Calculated properties

tetragonal Hf4IrAu (P4/mmm) by SevenNet-0 (machine-learned potential) => bulk modulus 135 GPa
tetragonal Ba4Hf3O10 (I4/mmm) by DFT-r2SCAN => bulk modulus 143 GPa
tetragonal TaRh8 (I4/mmm) by DFT-r2SCAN => bulk modulus 277 GPa
wurtzite MnO by DFT-r2SCAN => bulk modulus 118 GPa [experiment: MnO (rock salt, Fm-3m): bulk modulus 149.22 GPa (280 K, isothermal, pulse ultrasonics)]
cubic Sr2TiRuO6 (Fm-3m) by DFT-r2SCAN => bulk modulus 193 GPa
tetragonal Cu2CdO4 (I4_1/a) by r²SCAN+U => bulk modulus 149 GPa
tetragonal SrRuRhSi2 (I-4m2) by DFT-PBEsol => bulk modulus 101 GPa
TiV2Mn3 (P4/mmm) by PET-OMat-S (machine-learned potential) => bulk modulus 199 GPa